Simulation summary

- zinc blende-structured silicon carbide (110) covered by cerium (001): r2SCAN+rVV10 separation between the metal and substrate slabs 2.07 Å
- magnesium oxide (001) covered by potassium (110): r2SCAN+rVV10 separation between the metal and substrate slabs 3.65 Å
- Zr(0001) on YF3(001) (β-YF3 structure): r2SCAN+rVV10 separation between the metal and substrate slabs 1.83 Å
- Pt(111) on TeO2(100) (paratellurite structure): r2SCAN+rVV10 separation between the metal and substrate slabs 1.95 Å
- calcium carbonate (10−14) covered by rhodium (111): r2SCAN+rVV10 separation between the metal and substrate slabs 2.20 Å
- yttrium orthosilicate (001) covered by osmium (0001): r2SCAN+rVV10 separation between the metal and substrate slabs 2.23 Å
- yttrium oxide (110) covered by tungsten (110): r2SCAN+rVV10 separation between the metal and substrate slabs 2.29 Å
- barium oxide (110) covered by tungsten (110): r2SCAN+rVV10 separation between the metal and substrate slabs 2.26 Å
- lithium tantalate (11−20) covered by tantalum (110): r2SCAN+rVV10 separation between the metal and substrate slabs 1.30 Å
- β-gallia-structured gallium oxide (100) covered by osmium (0001): r2SCAN+rVV10 separation between the metal and substrate slabs 2.17 Å
- yttrium oxyfluoride (0001) covered by osmium (0001): r2SCAN+rVV10 separation between the metal and substrate slabs 2.29 Å
- scandium oxide (110) covered by cobalt (0001): r2SCAN+rVV10 separation between the metal and substrate slabs 1.80 Å